| Compound | Space group | Functional | Remark | Result |
|---|---|---|---|---|
| ZrNiF$_6$ | #225 | DFT (PBEsol) | other calculations of this phase find no net moment | total spin moment per formula unit 2.0 μB |
| Mn$_3$Cr | #123 | DFT (r2SCAN) | - | magnetic moment 0.45 μB/formula unit |
| Ni$_5$Sc$_{12}$Sb | #71 | DFT (r2SCAN) | the magnetic order is undecided | total magnetic moment per formula unit 1.38 μB |
| TiMn$_2$S$_4$ | #8 | HSE12 | other calculations of this phase find no net moment | total spin moment per formula unit 5.99 μB |
| KBaO$_2$H | #63 | r²SCAN+rVV10 | - | magnetic moment 0.00 μB per formula unit |
| MoMnSr$_2$O$_5$ | #46 | r²SCAN+U | - | net moment 0.00 μB/formula unit |
| Sc5Co2 | C2/c | DFT (r2SCAN) | - | net moment 0.00 μB per formula unit |
| MoReMnB2 | Pnnm | DFT (PBE) | - | net magnetic moment per formula unit 0.00 μB |
| CaPuI6 | R-3 | r²SCAN+rVV10 | - | net moment 4.0 μB per formula unit |
| Fe$_3$TaSb$_2$ | #115 | DFT (r2SCAN) | - | total magnetic moment 0.00 μB per formula unit |
| Hf3Nb3Mo3C8 | P31m | DFT (r2SCAN) | - | total magnetic moment per formula unit 0.00 μB |
| RhNi$_7$V$_2$ | #6 | DFT (PBE) | - | total spin moment per formula unit 0.00 μB |
| Mn2CoIrSi2 | Pmc21 | revPBE | another spin order may be lower | net moment 6.15 μB per formula unit |
| PtNi$_5$Ti$_2$ | #63 | DFT (r2SCAN) | - | magnetic moment per formula unit 0.00 μB |
| AgLaOS | #129 | DFT (r2SCAN) | - | net magnetic moment per formula unit 0.00 μB |
| Mo$_5$Ge$_3$ | #193 | r²SCAN+D3 | - | magnetic moment 0.27 μB per formula unit |
| TbPdAl5 | P4/mmm | DFT (r2SCAN) | another spin order may be lower | total spin moment per formula unit 5.97 μB |
| Pt$_7$Pd$_2$NiSb$_2$ | #65 | DFT (r2SCAN) | - | total spin moment 0.00 μB per formula unit |
| Cu$_4$PtPd$_5$ | #123 | DFT (r2SCAN) | - | magnetic moment per formula unit 0.00 μB |
| CuCo | #221 | DFT (PBEsol) | another spin order may be lower | total magnetic moment 1.47 μB per formula unit |
| LiCuO2 | I41/amd | r²SCAN+U | - | magnetic moment 0.00 μB per formula unit |
| Hg$_2$SiSe$_4$ | #121 | hybrid DFT (HSE06) | - | total spin moment 0.00 μB per formula unit |
| SrNi2In | R3m | DFT (r2SCAN) | - | total spin moment 0.67 μB per formula unit |
| Sn$_6$PtRu$_2$ | #164 | DFT (r2SCAN) | - | total spin moment 0.00 μB/formula unit |
| Al$_5$As$_3$Se$_3$ | #8 | r²SCAN+rVV10 | - | total spin moment per formula unit 0.00 μB |
| Fe8TiO14 | R3 | r²SCAN+U | - | total spin moment per formula unit 6.7 μB |
| LiMg2Ge | Fm-3m | DFT (r2SCAN) | - | total spin moment 0.00 μB/formula unit |
| HfO$_2$HCl | #156 | DFT (r2SCAN) | - | total spin moment 0.00 μB/formula unit |
| NiCo$_2$Cu | #166 | DFT (PBEsol) | other calculations of this phase find no net moment | net magnetic moment 3.91 μB per formula unit |
| LiCuVF6 | P321 | PBE+U | another spin order may be lower | net magnetic moment 1.00 μB per formula unit |
| Mo$_2$Ca$_5$N$_7$ | #2 | DFT (r2SCAN) | - | net magnetic moment 0.00 μB/formula unit |
| La2ZnVO6 | P4/mmm | DFT (PBEsol) | another spin order may be lower | total spin moment 0.83 μB/formula unit |